DFT results

crystal; symmetry; system; method; mean of the two principal surface stresses (tension positive) [N/m]
YMg2Ni9; R-3m; (10-11) surface, ending in half a plane of Y over Ni; DFT (r2SCAN); 1.5